Computed values

PtTeS in P3m1 by r2SCAN+rVV10 → reflectance at a wavelength of 450 nm 61 %, reflectance at a wavelength of 550 nm 56 %, reflectance at a wavelength of 633 nm 53 %, reflectance at a wavelength of 650 nm 53 %
monoclinic ScZr$_{2}$Ni$_{2}$ in C2/m, monoclinic by DFT-r2SCAN → reflectance at a wavelength of 450 nm 53 %, reflectance at a wavelength of 550 nm 52 %, reflectance at a wavelength of 633 nm 54 %, reflectance at a wavelength of 650 nm 55 %
rhombohedral Ba$_{3}$Pd$_{7}$In$_{2}$ in R$\bar{3}$m, rhombohedral by DFT-r2SCAN → reflectance at a wavelength of 450 nm 49 %, reflectance at a wavelength of 550 nm 51 %, reflectance at a wavelength of 633 nm 50 %, reflectance at a wavelength of 650 nm 50 %
rhombohedral BaNiPdGa in R3m, rhombohedral by DFT-r2SCAN → reflectance at a wavelength of 450 nm 52 %, reflectance at a wavelength of 550 nm 51 %, reflectance at a wavelength of 633 nm 54 %, reflectance at a wavelength of 650 nm 54 %
monoclinic NbVWMo$_{2}$ in P2$_{1}$/m, monoclinic by DFT-r2SCAN → reflectance at a wavelength of 450 nm 58 %, reflectance at a wavelength of 550 nm 58 %, reflectance at a wavelength of 633 nm 60 %, reflectance at a wavelength of 650 nm 61 %
cubic In$_{3}$Sn in Fm$\bar{3}$m, cubic by DFT-r2SCAN → reflectance at a wavelength of 450 nm 91 %, reflectance at a wavelength of 550 nm 90 %, reflectance at a wavelength of 633 nm 89 %, reflectance at a wavelength of 650 nm 88 %
monoclinic Mg$_{5}$AgAl in C2/c, monoclinic by DFT-r2SCAN → reflectance at a wavelength of 450 nm 85 %, reflectance at a wavelength of 550 nm 84 %, reflectance at a wavelength of 633 nm 84 %, reflectance at a wavelength of 650 nm 84 %
trigonal Y$_{2}$RhPt$_{3}$In$_{2}$ in P3m1, trigonal by DFT-r2SCAN → reflectance at a wavelength of 450 nm 48 %, reflectance at a wavelength of 550 nm 52 %, reflectance at a wavelength of 633 nm 55 %, reflectance at a wavelength of 650 nm 56 %
orthorhombic Hf$_{3}$PdAl$_{3}$ in Cmcm, orthorhombic by DFT-r2SCAN → reflectance at a wavelength of 450 nm 45 %, reflectance at a wavelength of 550 nm 47 %, reflectance at a wavelength of 633 nm 52 %, reflectance at a wavelength of 650 nm 53 %
C40 TaGe2 in P6422 by DFT-r2SCAN → reflectance at a wavelength of 450 nm 56 %, reflectance at a wavelength of 550 nm 58 %, reflectance at a wavelength of 633 nm 55 %, reflectance at a wavelength of 650 nm 53 %
hexagonal MgCrB$_{4}$ in P6/mmm, hexagonal by DFT-r2SCAN → reflectance at a wavelength of 450 nm 45 %, reflectance at a wavelength of 550 nm 42 %, reflectance at a wavelength of 633 nm 47 %, reflectance at a wavelength of 650 nm 48 %
orthorhombic SrZn$_{2}$Al$_{5}$ in Immm, orthorhombic by DFT-r2SCAN → reflectance at a wavelength of 450 nm 72 %, reflectance at a wavelength of 550 nm 68 %, reflectance at a wavelength of 633 nm 64 %, reflectance at a wavelength of 650 nm 63 %
hexagonal Y$_{3}$RuAl$_{3}$Sn$_{2}$ in P$\bar{6}$2m, hexagonal by DFT-r2SCAN → reflectance at a wavelength of 450 nm 51 %, reflectance at a wavelength of 550 nm 44 %, reflectance at a wavelength of 633 nm 47 %, reflectance at a wavelength of 650 nm 47 %
tetragonal YMnCoSi$_{2}$ in I$\bar{4}$m2, tetragonal by DFT-r2SCAN → reflectance at a wavelength of 450 nm 45 %, reflectance at a wavelength of 550 nm 45 %, reflectance at a wavelength of 633 nm 45 %, reflectance at a wavelength of 650 nm 45 %
tetragonal WCr$_{2}$Ni$_{9}$ in P4/mmm, tetragonal by DFT-r2SCAN → reflectance at a wavelength of 450 nm 65 %, reflectance at a wavelength of 550 nm 65 %, reflectance at a wavelength of 633 nm 63 %, reflectance at a wavelength of 650 nm 63 %
orthorhombic ZnZrTe$_{2}$ in Amm2, orthorhombic by DFT-r2SCAN → reflectance at a wavelength of 450 nm 42 %, reflectance at a wavelength of 550 nm 40 %, reflectance at a wavelength of 633 nm 42 %, reflectance at a wavelength of 650 nm 42 %
Zr4In3 in P6/mmm by DFT-r2SCAN → reflectance at a wavelength of 450 nm 49 %, reflectance at a wavelength of 550 nm 53 %, reflectance at a wavelength of 633 nm 56 %, reflectance at a wavelength of 650 nm 56 %
Ni2CoS6 in C2/m by r2SCAN+rVV10 → reflectance at a wavelength of 450 nm 48 %, reflectance at a wavelength of 550 nm 47 %, reflectance at a wavelength of 633 nm 48 %, reflectance at a wavelength of 650 nm 49 %
PtAu2Ga2Sn2 in C2/m by DFT-r2SCAN → reflectance at a wavelength of 450 nm 65 %, reflectance at a wavelength of 550 nm 65 %, reflectance at a wavelength of 633 nm 68 %, reflectance at a wavelength of 650 nm 69 %
monoclinic Ca$_{5}$Ge$_{4}$ in C2/m, monoclinic by DFT-r2SCAN → reflectance at a wavelength of 450 nm 47 %, reflectance at a wavelength of 550 nm 48 %, reflectance at a wavelength of 633 nm 42 %, reflectance at a wavelength of 650 nm 41 %
tetragonal SrPtSn$_{3}$ in I4mm, tetragonal by DFT-r2SCAN → reflectance at a wavelength of 450 nm 56 %, reflectance at a wavelength of 550 nm 55 %, reflectance at a wavelength of 633 nm 55 %, reflectance at a wavelength of 650 nm 54 %
La5Rh2Au5 in C2/m by DFT-r2SCAN → reflectance at a wavelength of 450 nm 48 %, reflectance at a wavelength of 550 nm 51 %, reflectance at a wavelength of 633 nm 51 %, reflectance at a wavelength of 650 nm 51 %
tetragonal Ni$_{6}$In$_{2}$N in P4/mmm, tetragonal by DFT-r2SCAN → reflectance at a wavelength of 450 nm 40 %, reflectance at a wavelength of 550 nm 45 %, reflectance at a wavelength of 633 nm 49 %, reflectance at a wavelength of 650 nm 49 %
hexagonal MoRu$_{3}$ in P$\bar{6}$m2, hexagonal by DFT-r2SCAN → reflectance at a wavelength of 450 nm 70 %, reflectance at a wavelength of 550 nm 70 %, reflectance at a wavelength of 633 nm 67 %, reflectance at a wavelength of 650 nm 69 %